When Bi2TeS2 [#160] is calculated with HSE06+SOC, the S_undoped(300 K) is -223 uV/K, the S_undoped(600 K) is -132 uV/K and the S_undoped(900 K) is -94 uV/K.
We ran r2SCAN+SOC on CaIr2Ge2 [I4/mmm] (remark: The undoped crystal's own electrons and holes change the coefficient by 10 μV/K or more up to 10²¹ per cm³ at 300 K, up to 10²¹ at 600 K and up to 10²¹ at 900 K, and the second set's often at heavier doping and lower temperature too. Those values, of which some even have their sign reversed, hang on the overlap, and on giving electrons and holes the same relaxation time) and found that its S_a (undoped, 300 K) is -1 uV/K, its S_a (undoped, 600 K) is -2 uV/K, its S_a (undoped, 900 K) is -2 uV/K, its c-axis Seebeck coefficient α_c (undoped, T = 300 K) is 0 uV/K, its c-axis Seebeck coefficient α_c (undoped, T = 600 K) is -1 uV/K and its c-axis Seebeck coefficient α_c (undoped, T = 900 K) is -2 uV/K.
We ran r2SCAN+SOC on MgSnAsP [Cc] and found that its S_undoped(900 K) is -426 uV/K.
When NaSnP [#186] is calculated with r2SCAN+SOC (remark: The undoped crystal's own electrons and holes change the coefficient by 10 μV/K or more up to 10¹⁹ per cm³ at 900 K, and the second set's often at heavier doping and lower temperature too. Those values hang on the gap, and on giving electrons and holes the same relaxation time. r2SCAN usually makes a gap too narrow. HSE06 gives these bands a gap of 1.04 eV), the S_a (undoped, 600 K) is -713 uV/K, the S_a (undoped, 900 K) is -500 uV/K, the c-axis Seebeck coefficient α_c (undoped, T = 600 K) is 420 uV/K and the c-axis Seebeck coefficient α_c (undoped, T = 900 K) is 291 uV/K.
When Sr3SbN [#194] is calculated with r2SCAN+SOC, the S_undoped(600 K) is 168 uV/K and the S_undoped(900 K) is 64 uV/K.
We ran r2SCAN+SOC on ordered Mg0.25Hg0.25Zn0.5Se [#121] and found that its S_a (undoped, 900 K) is -552 uV/K and its c-axis Seebeck coefficient α_c (undoped, T = 900 K) is -560 uV/K.
When La4N2Te2S [#12] is calculated with r2SCAN+SOC (remark: The undoped crystal's own electrons and holes change the coefficient by 10 μV/K or more up to 10¹⁹ per cm³ at 900 K, and the second set's often at heavier doping and lower temperature too. Those values hang on the gap, and on giving electrons and holes the same relaxation time. r2SCAN usually makes a gap too narrow. HSE06 gives these bands a gap of 1.10 eV), the S_undoped(600 K) is 32 uV/K and the S_undoped(900 K) is -2 uV/K.
When Bi3SbSe6 [P21/m] is calculated with r2SCAN+SOC (remark: The undoped crystal's own electrons and holes change the coefficient by 10 μV/K or more up to 10¹⁸ per cm³ at 600 K and up to 10¹⁹ at 900 K, and the second set's often at heavier doping and lower temperature too. Those values, of which some even have their sign reversed, hang on the gap, and on giving electrons and holes the same relaxation time. r2SCAN usually makes a gap too narrow. HSE06 gives these bands a gap of 0.86 eV), the S_undoped(600 K) is -346 uV/K and the S_undoped(900 K) is -238 uV/K.
We ran r2SCAN+SOC on As2Se2S [C2/m] (remark: The undoped crystal's own electrons and holes change the coefficient by 10 μV/K or more up to 10¹⁹ per cm³ at 900 K, and the second set's often at heavier doping and lower temperature too. Those values hang on the gap, and on giving electrons and holes the same relaxation time. r2SCAN usually makes a gap too narrow. HSE06 gives these bands a gap of 1.18 eV) and found that its S_undoped(600 K) is -433 uV/K and its S_undoped(900 K) is -311 uV/K.
When β-lithium aluminide is calculated with HSE06+SOC, the S_undoped(300 K) is -15 uV/K, the S_undoped(600 K) is -19 uV/K and the S_undoped(900 K) is -22 uV/K.
We ran HSE06+SOC on ordered In0.5Al0.5Se [#15] and found that its undoped thermopower at 300 K with ∇T along the direction of best electrical conduction is -698 uV/K, its undoped thermopower at 600 K with ∇T along the direction of best electrical conduction is -406 uV/K, its undoped thermopower at 900 K with ∇T along the direction of best electrical conduction is -315 uV/K, its undoped Seebeck coefficient along the second-best conducting direction at 300 K is 165 uV/K, its undoped Seebeck coefficient along the second-best conducting direction at 600 K is 135 uV/K and its undoped Seebeck coefficient along the second-best conducting direction at 900 K is 125 uV/K.
We ran r2SCAN+SOC on SiAsTe3 [#148] (remark: The undoped crystal's own electrons and holes change the coefficient by 10 μV/K or more up to 10¹⁸ per cm³ at 600 K and up to 10¹⁹ at 900 K, and the second set's often at heavier doping and lower temperature too. Those values hang on the gap, and on giving electrons and holes the same relaxation time. r2SCAN usually makes a gap too narrow. HSE06 gives these bands a gap of 0.89 eV) and found that its S_a (undoped, 600 K) is -312 uV/K, its S_a (undoped, 900 K) is -115 uV/K, its c-axis Seebeck coefficient α_c (undoped, T = 600 K) is -3 uV/K and its c-axis Seebeck coefficient α_c (undoped, T = 900 K) is 31 uV/K.
When BaSrMgP2 [Cmc21] is calculated with HSE06+SOC, the S_undoped(900 K) is -395 uV/K.
We ran r2SCAN+SOC on Sc2TeSe2 [#71] (remark: The undoped crystal's own electrons and holes change the coefficient by 10 μV/K or more up to 10¹⁸ per cm³ at 900 K, and the second set's often at heavier doping and lower temperature too. Those values hang on the gap, and on giving electrons and holes the same relaxation time. r2SCAN usually makes a gap too narrow. HSE06 gives these bands a gap of 1.16 eV) and found that its S_a (undoped, 600 K) is 421 uV/K, its S_a (undoped, 900 K) is 233 uV/K, its undoped thermopower at 600 K with ∇T along b is -80 uV/K, its undoped thermopower at 900 K with ∇T along b is -136 uV/K, its c-axis Seebeck coefficient α_c (undoped, T = 600 K) is 45 uV/K and its c-axis Seebeck coefficient α_c (undoped, T = 900 K) is 78 uV/K.
When Hg3O2Cl2 [#14] is calculated with r2SCAN+SOC (remark: The undoped crystal's own electrons and holes change the coefficient by 10 μV/K or more up to 10¹⁹ per cm³ at 600 K and up to 10²⁰ at 900 K, and the second set's often at heavier doping and lower temperature too. Those values, of which some even have their sign reversed, hang on the gap, and on giving electrons and holes the same relaxation time. r2SCAN usually makes a gap too narrow. HSE06 gives these bands a gap of 1.29 eV), the undoped thermopower at 300 K with ∇T along the direction of best electrical conduction is -772 uV/K, the undoped thermopower at 600 K with ∇T along the direction of best electrical conduction is -405 uV/K, the undoped thermopower at 900 K with ∇T along the direction of best electrical conduction is -283 uV/K, the undoped Seebeck coefficient along the second-best conducting direction at 300 K is -635 uV/K, the undoped Seebeck coefficient along the second-best conducting direction at 600 K is -338 uV/K and the undoped Seebeck coefficient along the second-best conducting direction at 900 K is -241 uV/K.
When rhombohedral antimony triselenide [#166] is calculated with HSE06+SOC, the S_undoped(300 K) is -82 uV/K and the S_undoped(600 K) is -36 uV/K.
We ran HSE06+SOC on Y2SnTe4 [#12] and found that its undoped thermopower at 600 K with ∇T along the direction of best electrical conduction is -338 uV/K, its undoped thermopower at 900 K with ∇T along the direction of best electrical conduction is -259 uV/K, its undoped Seebeck coefficient along the second-best conducting direction at 600 K is -205 uV/K, its undoped Seebeck coefficient along the second-best conducting direction at 900 K is -114 uV/K, its Seebeck coefficient S of the undoped material at 600 K along the principal axis of lowest conductivity is -102 uV/K and its Seebeck coefficient S of the undoped material at 900 K along the principal axis of lowest conductivity is -97 uV/K.
When Ag6SeSF2 [#1] is calculated with r2SCAN+SOC (remark: The undoped crystal's own electrons and holes change the coefficient by 10 μV/K or more up to 10¹⁸ per cm³ at 600 K and up to 10¹⁹ at 900 K, and the second set's often at heavier doping and lower temperature too. Those values, of which some even have their sign reversed, hang on the gap, and on giving electrons and holes the same relaxation time. r2SCAN usually makes a gap too narrow. HSE06 gives these bands a gap of 1.28 eV), the undoped thermopower at 600 K with ∇T along the direction of best electrical conduction is -140 uV/K, the undoped thermopower at 900 K with ∇T along the direction of best electrical conduction is -162 uV/K, the undoped Seebeck coefficient along the second-best conducting direction at 600 K is -248 uV/K, the undoped Seebeck coefficient along the second-best conducting direction at 900 K is -213 uV/K, the Seebeck coefficient S of the undoped material at 600 K along the principal axis of lowest conductivity is -463 uV/K and the Seebeck coefficient S of the undoped material at 900 K along the principal axis of lowest conductivity is -282 uV/K.
When HfZrTiNi3PdAs4 [#6] is calculated with HSE06+SOC, the Seebeck coefficient S of the undoped material at 300 K along the principal axis of lowest conductivity is -7 uV/K, the Seebeck coefficient S of the undoped material at 600 K along the principal axis of lowest conductivity is -29 uV/K and the Seebeck coefficient S of the undoped material at 900 K along the principal axis of lowest conductivity is -52 uV/K.
We ran r2SCAN+SOC on TiSb2 [I4/mcm] (remark: The undoped crystal's own electrons and holes change the coefficient by 10 μV/K or more up to 10²¹ per cm³ at 300 K, up to 10²¹ at 600 K and up to 10²¹ at 900 K, and the second set's often at heavier doping and lower temperature too. Those values, of which some even have their sign reversed, hang on the overlap, and on giving electrons and holes the same relaxation time. HSE06 gives these bands no gap) and found that its S_undoped(300 K) is -22 uV/K, its S_undoped(600 K) is -27 uV/K and its S_undoped(900 K) is -14 uV/K.
We ran r2SCAN+SOC on ZnGeSe2 [#156] and found that its S_a (undoped, 600 K) is -557 uV/K, its S_a (undoped, 900 K) is -367 uV/K, its c-axis Seebeck coefficient α_c (undoped, T = 600 K) is 636 uV/K and its c-axis Seebeck coefficient α_c (undoped, T = 900 K) is 181 uV/K.
We ran r2SCAN+SOC on Ba2Sn [Pnma] (remark: The undoped crystal's own electrons and holes change the coefficient by 10 μV/K or more up to 10¹⁹ per cm³ at 600 K and up to 10²⁰ at 900 K, and the second set's often at heavier doping and lower temperature too. Those values, of which some even have their sign reversed, hang on the gap, and on giving electrons and holes the same relaxation time. r2SCAN usually makes a gap too narrow. HSE06 gives these bands a gap of 0.38 eV) and found that its S_a (undoped, 300 K) is -258 uV/K, its S_a (undoped, 600 K) is -120 uV/K, its S_a (undoped, 900 K) is -113 uV/K, its undoped thermopower at 300 K with ∇T along b is 44 uV/K and its undoped thermopower at 900 K with ∇T along b is -37 uV/K.